| crystal | space group | method | result |
|---|---|---|---|
| ScGeSi | Cmcm | r²SCAN, harmonic | highest phonon frequency calculated with r2SCAN 435 cm⁻¹; lowest wavenumber of the cell-doubling phonons calculated with r2SCAN (negative if imaginary) 65 cm⁻¹; high-to-low edge ratio of the lowest-lying vibrational band gap at the r2SCAN level (1 if no gap opens) 1; one-dimensional root-mean-square displacement of germanium at 0 K from r2SCAN 0.0431 Å; germanium phonon band centre ω_av (r2SCAN) 136 cm⁻¹; mean force constant of Ge (r2SCAN) 84 N/m |
| YHf5N6 | C2/m | r²SCAN, harmonic | highest phonon frequency calculated with r2SCAN 553 cm⁻¹; lowest wavenumber of the cell-doubling phonons calculated with r2SCAN (negative if imaginary) 89 cm⁻¹; ratio of the upper to the lower edge of the first phononic band gap (r2SCAN, 1 if gapless) 1.233 |